With DFT-r2SCAN, we obtain for Pd6CuZn2 (P4_2/mnm, #136) a color coordinate L* of 81, a CIE a* of 1, a b* value of 3 and a chroma in the CIE L*a*b* colour space of 3.

Calculations on MnFe (P-6m2) (P-6m2 order with 56% unlike pairs) with MEAM (force field) yield a relative energy vs. P-3m1 ordering of 74.61 meV atom⁻¹.

With DFT-r2SCAN, we obtain for LaMg2Pd (Cmcm, #63) a square root of the mean-square Fermi velocity of 0.40 ×10⁶ m/s, an Allen–Dynes logarithmically averaged phonon energy of 11 meV, a coupling-weighted RMS phonon energy of 15 meV, a λ⟨ω²⟩ of 85 meV², a λ-weighted median phonon energy of 9.9 meV and a phonon cutoff energy of 31 meV.

With DFT-r2SCAN, we obtain for La6CN2F3 (C2/m) an interband ε_2 at 3 eV of 3.2 and an interband ε_2 at 5 eV of 5.9.

With DFT-r2SCAN, we obtain for YTi4Ru5 (P4/mmm, #123) an average Y Bader charge of 1.44 e, an average Ti Bader charge of 1.45 e and an average Ru Bader charge of -1.45 e.

Calculations on PbZn2SnTe4 (Pmmm, #47) with DFT (LDA) (remark: doubtful: it includes the strain energy of another functional's geometry) yield a ΔE_f of -0.11 eV per atom.

Calculations on NiAl(110)/V-terminated aluminium diboride-type VB2(0001) with r2SCAN+rVV10 yield a work of interfacial separation per unit area of 4.42 J m-2, a work of adhesion (capped at twice the metal surface energy) of 4.00 J m-2, a contact angle of 0 deg and an equilibrium interfacial distance d_0 of 2.11 Å.

With PBEsol+SOC, we obtain for manganese telluride (P6_3/mmc, #194) (remark: not the ground state) a magnetization M of 1.84 μB/atom.

With SevenNet-0 (machine-learned potential), we obtain for KTiF5 (Immm, #71) a ΔE_f of -3.30 eV per atom.

Calculations on FrGd2F7 (Cmmm, #65) with DFT-r2SCAN yield an average spin moment per Gd atom including induced moments of 7 μ_B.

Calculations on Pm on Ba's site in BaGeF6 (R-3m) with r2SCAN with HSE06 band edges yield a non-4f unpaired-electron count for net charge +1 of 0.00, a non-4f unpaired-electron count for net charge 0 of 1 and a non-4f unpaired-electron count for net charge -1 of 0.00.

With r2SCAN+rVV10, we obtain for a-Si0.54P0.29Ba0.17O1.98 (remark: a learned potential made the glass; this method failed its lab check; its conductivities tend to be low) a κ_AF at 600 K of 0.690 W/mK.

With DFT-r2SCAN, we obtain for Hf4CO (P2_1/c, #14) an atomic volume of 15.7 Å³/atom.

With DFT-r2SCAN, we obtain for Y2RhPtGa4 (Amm2, #38) a bare conduction-electron plasma energy E_p of 4.47 eV, a lowest principal unscreened plasma frequency of 3.84 eV, a lowest plasmon energy of 14.31 eV, a −Re(ε)/Im(ε) at a wavelength of 633 nm of 0.04, an α_s (opaque sample) of 44 % and a fraction of daylight transmitted by a 10-nm-thick film of 28 %.

With DFT-r2SCAN, we obtain for europium(II) borohydride (Pbcn, #60) an average Eu Bader charge of 1.60 e, an average B Bader charge of 1.77 e and an average H Bader charge of -0.64 e.

Calculations on copper metaphosphate (C2/c, #15) with r2SCAN and HSE06 yield a highest polar longitudinal optical phonon frequency of 1357 cm-1.